Simulation summary

The P–Al complex ($\mathrm{P_{C}}$–$\mathrm{Al_{Si}}$) in 4H-silicon carbide was studied in HSE06 hybrid DFT, where its net spin moment (charge 0) equals 0 μB.
The Li–C complex ($\mathrm{Li_{Al}}$–$\mathrm{C_{N}}$) in wurtzite aluminum nitride was studied in HSE06 hybrid DFT (remark: C_N–Li_Al can rearrange into a lower defect), where its net spin moment (charge -1) equals 0 μB, its net spin moment (charge -2) equals 1 μB and its net spin moment (charge -3) equals 0 μB.
The H–Mg complex ($\mathrm{H_{i}}$–$\mathrm{Mg_{In}}$) in zincblende indium phosphide was studied in HSE06 hybrid DFT, where its net spin moment (charge 0) equals 0 μB.
Within HSE06 hybrid DFT, the vacancy–N complex ($\mathrm{V_{Zn}}$–$\mathrm{N_{O}}$) in zincite (zinc oxide) (remark: N_O–v_Zn can rearrange into a lower defect) is found to have a net spin moment (charge +1) of 2 μB and a net spin moment (charge -2) of 1 μB.
The vacancy–Cl complex ($\mathrm{V_{O}}$–$\mathrm{Cl_{O}}$) in monoclinic zirconia was studied in HSE06 hybrid DFT (remark: Cl_O–v_O(+5) may not be converged), where its net spin moment (charge +5) equals 0 μB.
The Ta–Ga complex ($\mathrm{Ta_{Hf}}$–$\mathrm{Ga_{Hf}}$) in ordered Hf$_{0.5}$Zr$_{0.5}$O$_{2}$ in No. 7 (atomically ordered alloy) was studied in HSE06 hybrid DFT (remark: the host may rearrange around Ga_Hf–Ta_Hf(+2)), where its net spin moment (charge +2) equals 2 μB.
Within HSE06 hybrid DFT, the Sc–Lu complex ($\mathrm{Sc_{Hf}}$–$\mathrm{Lu_{Hf}}$) in monoclinic hafnium oxide (remark: the host may rearrange around Lu_Hf–Sc_Hf(+2)) is found to have a net spin moment (charge +2) of 2 μB.
The Mg–Al complex ($\mathrm{Mg_{In}}$–$\mathrm{Al_{In}}$) in c-indium oxide was studied in HSE06 hybrid DFT (remark: the host may rearrange around Al_In–Mg_In(+1)), where its net spin moment (charge +1) equals 2 μB.